DFT results

amorphous Si:H (5 at.% H, ρ = 2.219 g/cm³) by r2SCAN with HSE06's shift (remark: a learned potential made the glass; this method failed a lab check: refractive index) => n(633 nm) 4.229
amorphous Sn38Zn37In25 oxide by r2SCAN with HSE06's shift (remark: a learned potential made the glass) => n(633 nm) 2.085
amorphous In₀.₄₈Zn₀.₂₆Zr₀.₂₆Ox by r2SCAN with HSE06's shift (remark: a learned potential made the glass) => n(633 nm) 2.099
amorphous Ge₀.₄Zn₀.₃₇B₀.₂₃Ox by r2SCAN with HSE06's shift (remark: a learned potential made the glass) => n(633 nm) 1.770